Simulation summary

Compound & Symmetry & Functional & Result \\
\hline
PdTe2 & Cmc21 & r²SCAN+rVV10 & layer electron affinity 4.49 eV; layer thickness between outermost nuclei 2.80 Å; layer spacing in the crystal 5.51 Å; shortest contact between layers 3.57 Å \\
orthorhombic GeTe & Pnma, No. 62 & r²SCAN+rVV10 & layer electron affinity 3.34 eV; layer thickness between outermost nuclei 2.93 Å; layer spacing in the crystal 5.91 Å; shortest contact between layers 3.74 Å \\
rhombohedral Pb$_{3}$SrI$_{8}$ & R$\bar{3}$m, No. 166 & r²SCAN+rVV10 & layer electron affinity 3.58 eV; layer thickness between outermost nuclei 3.72 Å; layer strain when freed 0.0 %; layer spacing in the crystal 7.04 Å; shortest contact between layers 4.26 Å \\
W(BO3)2 & C2/m & r²SCAN+rVV10 & layer electron affinity 5.36 eV; layer thickness between outermost nuclei 2.21 Å; layer spacing in the crystal 4.84 Å; shortest contact between layers 3.01 Å \\